Formula	Space group	Theory	Bandgap calculated using HSE06 with SOC [eV]
HfTe5	Cmcm, No. 63	HSE06 with spin-orbit coupling	0.05